Computed values

Sn6As2Te3Se (space group C2/m) by r²SCAN+rVV10 → wavelength of the reflectance dip 480 nm, reflectance R(λ_dip) 70 %
Sc₄AsTeSe₂ (space group P2/m) by DFT (r2SCAN) → wavelength of the reflectance dip 580 nm, reflectance R(λ_dip) 23 %
La6SnP2Se3 (space group C2/m) by r²SCAN+rVV10 → wavelength of the reflectance dip 610 nm, reflectance R(λ_dip) 22 %
SrPd₄In₂Ga (space group R-3m) by DFT (r2SCAN) → wavelength of the reflectance dip 450 nm, reflectance R(λ_dip) 39 %